crystal & space group & theory & remark & result & experiment \\
\hline
CdZnS$_{2}$ (cadmium zinc sulfide) & Cm & HSE06 hybrid DFT & - & optical dielectric constant 5.19; index of refraction (n) 2.28; n$_{max}$ − n$_{min}$ 0.021; sub-gap reflectivity R 0.152; electronic polarisability 12.4 Å³ per formula unit & - \\
AgTaWO6 & R3 & HSE06 hybrid DFT & - & optical dielectric constant 5.15; index of refraction (n) 2.27; n$_{max}$ − n$_{min}$ 0.086; sub-gap reflectivity R 0.151; electronic polarisability 16.1 Å³ per formula unit & - \\
SrPbGeO$_{4}$ & P2$_{1}$2$_{1}$2$_{1}$ & HSE06 hybrid DFT & - & optical dielectric constant 3.79; index of refraction (n) 1.95; n$_{max}$ − n$_{min}$ 0.034; sub-gap reflectivity R 0.103; electronic polarisability 12.6 Å³ per formula unit & - \\
Y$_{4}$MgCr$_{3}$O$_{12}$ (yttrium magnesium chromium oxide) & P$\bar{1}$ & HSE06 hybrid DFT & - & optical dielectric constant 4.57; index of refraction (n) 2.14; n$_{max}$ − n$_{min}$ 0.094; sub-gap reflectivity R 0.132; electronic polarisability 28.5 Å³ per formula unit & - \\
Cu$_{2}$ZrTeSe$_{2}$ & C2/m & r2SCAN meta-GGA & - & optical dielectric constant 12.0; ionic dielectric constant 3.85; index of refraction (n) 3.46; n$_{max}$ − n$_{min}$ 1.039; sub-gap reflectivity R 0.304; electronic polarisability 26.4 Å³ per formula unit & - \\
BiCuO2 & C2/m & r2SCAN meta-GGA & - & optical dielectric constant 5.95; ionic dielectric constant 20.7; index of refraction (n) 2.44; n$_{max}$ − n$_{min}$ 0.213; sub-gap reflectivity R 0.175; electronic polarisability 10.2 Å³ per formula unit & - \\
Te$_{3}$SeO$_{8}$ & P$\bar{1}$ & r2SCAN and r2SCAN+rVV10 & - & optical dielectric constant 4.74; ionic dielectric constant 13.0; index of refraction (n) 2.18; n$_{max}$ − n$_{min}$ 0.126; sub-gap reflectivity R 0.137; electronic polarisability 23.1 Å³ per formula unit & - \\
Ba$_{2}$BN$_{2}$F & Pnma & r2SCAN meta-GGA & - & optical dielectric constant 3.63; ionic dielectric constant 9.25; index of refraction (n) 1.91; n$_{max}$ − n$_{min}$ 0.127; sub-gap reflectivity R 0.097; electronic polarisability 13.1 Å³ per formula unit & - \\
NaOH & P2$_{1}$/m & r2SCAN and r2SCAN+rVV10 & has imaginary modes & optical dielectric constant 2.29; index of refraction (n) 1.51; n$_{max}$ − n$_{min}$ 0.052; sub-gap reflectivity R 0.042; electronic polarisability 2.09 Å³ per formula unit; highest polar LO phonon frequency 3780 1/cm & NaOH (orthorhombic, Cmcm): refractive index = 1.472 (at 589 nm, greatest principal value) \\
NdBi$_{2}$O$_{4}$Cl & P4/mmm & r2SCAN meta-GGA & - & optical dielectric constant 5.17; ionic dielectric constant 25.0; index of refraction (n) 2.27; n$_{max}$ − n$_{min}$ 0.167; sub-gap reflectivity R 0.151; electronic polarisability 19.4 Å³ per formula unit & - \\
Sr4SbPO & I4mm & HSE06 hybrid DFT & - & optical dielectric constant 6.58; index of refraction (n) 2.56; n$_{max}$ − n$_{min}$ 0.061; sub-gap reflectivity R 0.193; electronic polarisability 30.9 Å³ per formula unit & - \\
CrI$_{3}$ (chromium iodide) & R$\bar{3}$ & HSE06 hybrid DFT & - & optical dielectric constant 5.85; index of refraction (n) 2.42; n$_{max}$ − n$_{min}$ 0.318; sub-gap reflectivity R 0.172; electronic polarisability 20.3 Å³ per formula unit & - \\